First-principles data

tetragonal Fr₄PoSe [#123] / r2SCAN+rVV10 shifted to the HSE06 gap / calculated onset–gap separation (E_onset − E_gap): 0.59 eV / direct absorption edge (α = 10 μm⁻¹): 3.07 eV / direct absorption coefficient at 589 nm: 0.18 per μm / limiting efficiency of a 0.5-micrometre-thick solar cell based on the direct absorption spectrum: 12.5 %
monoclinic MoO₆PdSr₂ [#12] / r2SCAN shifted to the HSE06 gap / calculated onset–gap separation (E_onset − E_gap): 0.49 eV / direct absorption edge (α = 10 μm⁻¹): 3.27 eV / direct absorption coefficient at 589 nm: 0.00 per μm / limiting efficiency of a 0.5-micrometre-thick solar cell based on the direct absorption spectrum: 5.5 %